DFT results

When Ba4 Cu1 Si19 Zn3 (No. 161) is calculated with DFT-r2SCAN, the volume is 20.8 Å³ per atom.

When In₂CH₂ (No. 164) is calculated with DFT-r2SCAN, the formation energy is 0.60 eV per atom.

We ran r2SCAN+rVV10 on K2MgHf2Te6 (C2/m) and found that its energy above hull is 3 meV/atom, its cohesive energy is 4.01 eV/atom, its density is 5.45 g/cm³ and its formation energy with spin-orbit coupling is -1.089 eV/atom.

When Al3 Fe1 La1 (No. 221) is calculated with DFT-r2SCAN, the interband ε2 (3 eV) is 15 and the interband ε2 (5 eV) is 6.0.

We ran HSE06 with spin–orbit coupling on Au1 Ba1 Se3 (No. 11) and found that its undoped Seebeck coefficient with scattering by density of states (300 K) is -1 μV/K, its undoped Seebeck coefficient with scattering by density of states (600 K) is -2 μV/K and its undoped Seebeck coefficient with scattering by density of states (900 K) is -2 μV/K.

When As2 Ba1 La1 S6 (No. 14) is calculated with r2SCAN+rVV10 shifted to the HSE06 gap, the refractive index at long wavelengths is 2.59, the electronic permittivity is 6.72, the refractive index at 589 nm is 2.79, the birefringence at long wavelengths is 0.180, the birefringence at 589 nm is 0.223 and the onset of direct absorption at 1 per μm is 2.92 eV.

We ran DFT (LDA) on Ca1 Sb1 (101̄0) (No. 194) (12.3 Å film) (remark: doubtful: the cells may differ in a second way, such as a distortion that only some of them made, so their differences needn't come from the stated change) and found that its work function is 3.24 eV.

We ran r2SCAN+rVV10 on amorphous Si50H38C12 at 1.749 g/cm³ (remark: a learned potential made the glass) and found that its Young's modulus is 52.724 GPa, its mean coordination is 3.959, its mean bond length is 2.298 Å, its formation energy is 0.112 eV/atom and its pressure is -0.891 GPa.

When Mo14 V1 W1 (No. 65) is calculated with DFT-r2SCAN, the interband ε2 (0.5 eV) is 19, the interband ε2 (0.75 eV) is 20, the interband ε2 (1 eV) is 23, the interband ε2 (1.25 eV) is 25, the interband ε2 (1.5 eV) is 28 and the interband ε2 (2 eV) is 30.

We ran DFT-r2SCAN on Gd1 Ge1 Ni1 (No. 62) and found that its electrons per atom (filled shells, Gd 5d) is 2.2, its band centre from the Fermi level (filled shells, Gd 5d) is -2.60 eV, its electrons per atom (filled shells, Gd 4f) is 7.1, its band centre from the Fermi level (filled shells, Gd 4f) is -4.92 eV, its electrons per atom (filled shells, Ni 3d) is 8.8 and its band centre from the Fermi level (filled shells, Ni 3d) is -1.77 eV.

When B2 NiMn (No. 221) (+0.8% uniaxial strain along [110]) is calculated with DFT-PBEsol, the lowest optical phonon at the zone centre (negative if imaginary) is 254.9 cm⁻¹.

We ran DFT-r2SCAN on BaCuS2 (P4/nmm) and found that its elastic constant (C11) is 91.2 GPa, its elastic constant (C12) is 70.2 GPa, its elastic constant (C13) is 28.6 GPa, its elastic constant (C33) is 101 GPa, its elastic constant (C44) is 19.6 GPa and its elastic constant (C66) is 39.7 GPa.